First-principles data

[r2SCAN+rVV10] C12H8Br2N2O2Os (Pc, no. 7): unit cell volume (Z = 2) = 688.5 Å³
[r2SCAN+D3] ZrCl2 (Pnma): conventional cell volume = 269.0 Å³, number of formula units Z = 4, volume per atom = 22.42 Å³
[PBEsol] GaAl2B2P4N (Imm2, no. 44): volume of the unit cell (Z = 2) = 291.9 Å³, volume per atom = 14.60 Å³
[GFN1-xTB (tight binding)] TiO2 (P3221): volume of the conventional unit cell = 153.2 Å³, number of formula units Z = 3
[PBEsol] NaLiClI (Cc, no. 9): volume of the unit cell = 475.7 Å³, number of atoms in the cell = 16
[HSE06] TaPt2Ni (Pmmn, no. 59): unit-cell volume (8 atoms) = 115.0 Å³
[PBEsol] GaScN2 (R3m, no. 160): cell volume (hexagonal axes, 12 atoms) = 153.6 Å³
[HSE06] TaPd5 (Cmmm): unit cell volume = 181.7 Å³, number of atoms in the cell = 12
[LDA] InGa2As3 (Imm2, no. 44): volume of the conventional unit cell = 286.2 Å³, number of atoms in the cell = 12, volume per atom = 23.85 Å³
[r2SCAN] TmSbO4 (P21/c): volume of the conventional unit cell (24 atoms) = 290.9 Å³
[AM05] HfN (P-62m): unit-cell volume (Z = 3) = 74.93 Å³
[HSE06+D3] ZrSn2S6 (P-31m, no. 162): volume of the unit cell (9 atoms) = 213.6 Å³
[r2SCAN+D3(BJ)] In3GaPSb3 (Amm2, no. 38): unit cell volume (16 atoms) = 491.8 Å³
[PET-MAD-S 1.6 (machine-learned potential)] Lu3Ru2 (P63/m): cell volume V (10 atoms) = 220.9 Å³, volume per atom = 22.09 Å³
[LDA] GeBiSbTe4 (R3m, no. 160): volume of the conventional unit cell (hexagonal axes) = 637.7 Å³, number of formula units Z = 3
[r2SCAN+rVV10] SnSi9 (I-4, no. 82): unit cell volume = 424.6 Å³, number of atoms in the cell = 20
[r2SCAN] NaPdPb (Fmmm, no. 69): conventional cell volume = 535.7 Å³, number of formula units Z = 8
[r2SCAN+U] VP2O7 (C2/c, no. 15): cell volume (Z = 4) = 484.0 Å³
[PET-OMat-S (machine-learned potential)] InGaB2N4 (I-4, no. 82): unit cell volume (16 atoms) = 146.3 Å³
[rev-vdW-DF2] MoTe4I (P-1, no. 2): cell volume (12 atoms) = 388.0 Å³
[r2SCAN+rVV10] NbO2Cl (Pnma): volume of the conventional unit cell (Z = 4) = 291.7 Å³
[vdW-DF3-opt1] beta-acetonitrile (C2H3N): unit-cell volume = 218.7 Å³, number of formula units Z = 4
[r2SCAN] FeCoAl (P3m1, no. 156): conventional cell volume = 69.78 Å³, number of formula units Z = 2
[r2SCAN] cryolite-type K3YF6 (P21/c, no. 14): conventional cell volume (Z = 2) = 369.6 Å³